First-principles data

[DFT (LDA)] zinc-blende GaAs [F-43m]: theoretical lowest direct bandgap = 0.466 eV [measured: band gap 1.42 eV (zincblende, 298 K)]
[r2SCAN+rVV10] CdGaI3 [R-3], (10-11) surface: surface energy γ = 0.2 J/m²
[DFT (LDA)] AlSb, uniaxial [111] strain of +2.25%: theoretical lowest direct bandgap = 1.153 eV [measured: unstrained AlSb (zincblende, F-43m): smallest direct gap 2.22 eV]
[r2SCAN+rVV10] Y4As2Te3 [P-3m1]: E_form = -1.6 eV per atom
[GFN1-xTB (tight binding)] SiC [P3m1, #156], uniaxial [1-100] strain of +2%: total energy per atom referenced to zero strain = 4.724 meV per atom, applied uniaxial stress (σ > 0 for tension) = 6.555 GPa
[r2SCANh] LiBeSb [P63mc]: theoretical smallest valence-to-conduction band separation at the same k-point = 1.86 eV, theoretical band-gap energy (incl. SOC) = 1.30 eV, density ρ = 4.53 g/cc, energy above the convex hull of competing phases = 15 meV per atom
[DFT-r2SCAN] YPdGa [Pnma, #62]: density ρ = 7.49 g/cc, atomisation energy per atom = 4.63 eV per atom, density of states at the Fermi energy = 0.56 per eV per atom
[PBEsol, Reuss's bound at 300 K] LaNiPH2 [P63/mmc, #194]: PBEsol-calculated K_Reuss at 300 K = 103 GPa
[DFT-r2SCAN] Pd3In2Bi4 [P4/mmm]: density ρ = 10.66 g/cc, energy above the convex hull of competing phases = 40 meV per atom, atomisation energy per atom = 3.20 eV per atom, density of states at the Fermi energy = 0.40 per eV per atom
[VASP (PBE)] As in the Si(001) surface at a strain of +1.2% and Sb chemical potential Δμ = −0.48 eV: surface energy γ = 0.780 J/m², clearing threshold in Δμ = -0.944 eV, distance in μ from phase coexistence = 0.42 eV, segregation energy E_seg = -1.11 eV
[DFT-HSE06] LiMn2CuAs2 [P42/nmc, #137]: theoretical smallest valence-to-conduction band separation at the same k-point = 1.64 eV
[DFT-PBE] LuB3O6 [R3, #146]: density ρ = 6.16 g/cc, atomisation energy per atom = 6.76 eV per atom
[DFT-HSE06] Ag2PtO3 [C2/m, #12]: theoretical E_g = 1.2 eV
[a calculation of effective masses (r2SCAN on HSE06's structure, without spin-orbit coupling)] NaLi2Sb [Fm-3m, #225]: average hole effective mass (r2SCAN) = 0.42 m0, DOS effective mass of electrons m_de = 0.63 m0, lightest principal electron mass = 0.29 m0, electron effective mass in the heaviest direction = 0.29 m0, energy separation to the next conduction band at the CBM = 1.74 eV, hole density-of-states effective mass = 1.52 m0
[DFT-PBEsol] Al2PAs [P3m1, #156], under biaxial strain of -2.4% in the (11-20) plane: lowest ω_opt(Γ) (< 0 if imaginary) = 74.50 cm-1, direction-averaged lattice contribution to the thermal conductivity at 300 K = 40.88 W/(m K), in-plane (⊥ c) lattice thermal conductivity at 300 K = 45.30 W/(m K), κ_ph ∥ c at 300 K = 32.05 W/(m K), directionally averaged lattice thermal conductivity at 300 K without isotope scattering = 40.88 W/(m K)
[DFT-r2SCAN] Tb3MgRu2 [P4/mmm, #123]: density ρ = 8.61 g/cc, energy above the convex hull of competing phases = -11 meV per atom, density of states at the Fermi energy = 0.57 per eV per atom